{"compound": "Al8Ba3Ca", "space_group": "R3m, rhombohedral", "method": "r2SCAN", "mean Bader basin volume (Ba) [Å³]": 26.2, "mean Bader basin volume (Ca) [Å³]": 15.6, "mean Bader basin volume (Al) [Å³]": 25.1}
{"compound": "Ba2BiGaO6", "space_group": "R-3m", "method": "r2SCAN", "mean Bader basin volume (Ba) [Å³]": 23.0, "mean Bader basin volume (Bi) [Å³]": 12.0, "mean Bader basin volume (Ga) [Å³]": 7.0, "mean Bader basin volume (O) [Å³]": 13.7}
{"compound": "AlMg5", "space_group": "P1, triclinic", "method": "r2SCAN", "mean Bader basin volume (Mg) [Å³]": 12.8, "mean Bader basin volume (Al) [Å³]": 43.5}
{"compound": "Al3Pt7", "space_group": "C2/m, monoclinic", "method": "r2SCAN", "mean Bader basin volume (Pt) [Å³]": 19.0, "mean Bader basin volume (Al) [Å³]": 4.7}
{"compound": "Ba2RhIrN2", "space_group": "Pmmm", "method": "r2SCAN", "mean Bader basin volume (Ba) [Å³]": 24.2, "mean Bader basin volume (Rh) [Å³]": 24.2, "mean Bader basin volume (Ir) [Å³]": 26.2, "mean Bader basin volume (N) [Å³]": 12.6}
{"compound": "ScCo6Sn6", "space_group": "P6/mmm", "method": "r2SCAN", "mean Bader basin volume (Sc) [Å³]": 11.8, "mean Bader basin volume (Co) [Å³]": 13.3, "mean Bader basin volume (Sn) [Å³]": 20.1}
{"compound": "Co2Fe3O24P6V", "space_group": "P1, triclinic", "method": "r2SCAN+U", "mean Bader basin volume (Co) [Å³]": 10.6, "mean Bader basin volume (Fe) [Å³]": 7.4, "mean Bader basin volume (V) [Å³]": 6.3, "mean Bader basin volume (P) [Å³]": 2.8, "mean Bader basin volume (O) [Å³]": 15.0}
{"compound": "Nb5Pd4Au", "space_group": "P4/mmm", "method": "r2SCAN", "mean Bader basin volume (Nb) [Å³]": 14.5, "mean Bader basin volume (Pd) [Å³]": 17.8, "mean Bader basin volume (Au) [Å³]": 19.7}
{"compound": "Ni3C", "space_group": "R-3c", "method": "r2SCAN", "mean Bader basin volume (Ni) [Å³]": 10.2, "mean Bader basin volume (C) [Å³]": 7.6}
{"compound": "EuScGe", "space_group": "I4/mmm", "method": "r2SCAN", "mean Bader basin volume (Eu) [Å³]": 23.4, "mean Bader basin volume (Sc) [Å³]": 16.4, "mean Bader basin volume (Ge) [Å³]": 37.1}
{"compound": "CrMoV2", "space_group": "F-43m, cubic", "method": "r2SCAN", "mean Bader basin volume (V) [Å³]": 11.2, "mean Bader basin volume (Mo) [Å³]": 17.7, "mean Bader basin volume (Cr) [Å³]": 12.9}
{"compound": "Ru2TiV", "space_group": "P4/mmm, tetragonal", "method": "r2SCAN", "mean Bader basin volume (Ti) [Å³]": 8.8, "mean Bader basin volume (V) [Å³]": 9.7, "mean Bader basin volume (Ru) [Å³]": 18.5}
{"compound": "Ca2B2O5 (calcium pyroborate)", "space_group": "P21/c, monoclinic", "method": "r2SCAN", "mean Bader basin volume (Ca) [Å³]": 12.0, "mean Bader basin volume (B) [Å³]": 1.6, "mean Bader basin volume (O) [Å³]": 15.9}
{"compound": "AsFeMo", "space_group": "Pnma, orthorhombic", "method": "r2SCAN", "mean Bader basin volume (Mo) [Å³]": 14.5, "mean Bader basin volume (Fe) [Å³]": 10.7, "mean Bader basin volume (As) [Å³]": 15.5}
{"compound": "Cl6CsK2Np", "space_group": "P21/c, monoclinic", "method": "r2SCAN+U", "mean Bader basin volume (Cs) [Å³]": 39.6, "mean Bader basin volume (K) [Å³]": 22.8, "mean Bader basin volume (Np) [Å³]": 21.2, "mean Bader basin volume (Cl) [Å³]": 38.2}
{"compound": "InNiRuSc", "space_group": "Pmmm, orthorhombic", "method": "r2SCAN", "mean Bader basin volume (Sc) [Å³]": 10.0, "mean Bader basin volume (Ni) [Å³]": 15.7, "mean Bader basin volume (Ru) [Å³]": 20.1, "mean Bader basin volume (In) [Å³]": 16.9}
{"compound": "BLa2Ni6", "space_group": "R-3m, rhombohedral", "method": "r2SCAN", "mean Bader basin volume (La) [Å³]": 18.2, "mean Bader basin volume (Ni) [Å³]": 13.5, "mean Bader basin volume (B) [Å³]": 9.6}
{"compound": "CoH4Rb", "space_group": "C2/m, monoclinic", "method": "r2SCAN", "mean Bader basin volume (Rb) [Å³]": 27.7, "mean Bader basin volume (Co) [Å³]": 11.4, "mean Bader basin volume (H) [Å³]": 8.6}
{"compound": "CaS5Sn2", "space_group": "Pmmn, orthorhombic", "method": "r2SCAN+rVV10", "mean Bader basin volume (Ca) [Å³]": 13.9, "mean Bader basin volume (Sn) [Å³]": 18.1, "mean Bader basin volume (S) [Å³]": 32.0}
{"compound": "NNb3Zn2", "space_group": "P4132, cubic", "method": "r2SCAN", "mean Bader basin volume (Nb) [Å³]": 14.8, "mean Bader basin volume (Zn) [Å³]": 15.2, "mean Bader basin volume (N) [Å³]": 10.1}
{"compound": "NS2V6", "space_group": "C2/m, monoclinic", "method": "r2SCAN", "mean Bader basin volume (V) [Å³]": 10.7, "mean Bader basin volume (N) [Å³]": 9.7, "mean Bader basin volume (S) [Å³]": 16.4}
{"compound": "Mg4NiRh", "space_group": "I422", "method": "r2SCAN", "mean Bader basin volume (Mg) [Å³]": 7.9, "mean Bader basin volume (Ni) [Å³]": 31.3, "mean Bader basin volume (Rh) [Å³]": 42.8}
{"compound": "Pd4PtV5", "space_group": "P4/mmm, tetragonal", "method": "r2SCAN", "mean Bader basin volume (V) [Å³]": 10.6, "mean Bader basin volume (Pd) [Å³]": 17.6, "mean Bader basin volume (Pt) [Å³]": 18.7}
{"compound": "Ge2OSc2Y2", "space_group": "I4/mmm, tetragonal", "method": "r2SCAN", "mean Bader basin volume (Y) [Å³]": 17.7, "mean Bader basin volume (Sc) [Å³]": 11.0, "mean Bader basin volume (Ge) [Å³]": 34.7, "mean Bader basin volume (O) [Å³]": 12.2}
{"compound": "Au2ClORb5", "space_group": "Immm, orthorhombic", "method": "r2SCAN+rVV10", "mean Bader basin volume (Rb) [Å³]": 28.8, "mean Bader basin volume (Au) [Å³]": 51.0, "mean Bader basin volume (O) [Å³]": 18.6, "mean Bader basin volume (Cl) [Å³]": 45.4}
{"compound": "cubic potassium antimonide", "space_group": "Fm-3m, cubic", "method": "r2SCAN+rVV10", "mean Bader basin volume (K) [Å³]": 24.7, "mean Bader basin volume (Sb) [Å³]": 73.1}
{"compound": "Ag5Ca", "space_group": "F-43m, cubic", "method": "r2SCAN", "mean Bader basin volume (Ca) [Å³]": 14.1, "mean Bader basin volume (Ag) [Å³]": 21.1}
{"compound": "AgBr4GeTl", "space_group": "P21/m, monoclinic", "method": "r2SCAN+rVV10", "mean Bader basin volume (Tl) [Å³]": 31.4, "mean Bader basin volume (Ag) [Å³]": 21.7, "mean Bader basin volume (Ge) [Å³]": 20.3, "mean Bader basin volume (Br) [Å³]": 33.8}
{"compound": "NaNpO6Pb2", "space_group": "P21/c, monoclinic", "method": "r2SCAN", "mean Bader basin volume (Na) [Å³]": 8.5, "mean Bader basin volume (Pb) [Å³]": 22.4, "mean Bader basin volume (Np) [Å³]": 13.1, "mean Bader basin volume (O) [Å³]": 15.1}
{"compound": "AgGeF6", "space_group": "P-1", "method": "r2SCAN", "mean Bader basin volume (Ag) [Å³]": 15.3, "mean Bader basin volume (Ge) [Å³]": 5.5, "mean Bader basin volume (F) [Å³]": 13.8}
{"compound": "ScCo2Si4", "space_group": "Pnma", "method": "r2SCAN", "mean Bader basin volume (Sc) [Å³]": 9.9, "mean Bader basin volume (Co) [Å³]": 13.6, "mean Bader basin volume (Si) [Å³]": 13.4}
{"compound": "GaRhRu2Sc4", "space_group": "R-3m, rhombohedral", "method": "r2SCAN", "mean Bader basin volume (Sc) [Å³]": 10.4, "mean Bader basin volume (Ru) [Å³]": 24.6, "mean Bader basin volume (Rh) [Å³]": 23.1, "mean Bader basin volume (Ga) [Å³]": 21.0}